Crystal; Space group; Functional; Unit cell volume (Z = 4) [Å³]
AuLa; Pnma; PBE; 223.5